Simulation summary

[r2SCAN+rVV10] Cu2HgSSiTe3 (#8), (110) face, half a layer of Hg termination above Te: avg. surface energy γs = 0.48 J m⁻², directionally averaged mean tensile surface stress f = 0.2 N/m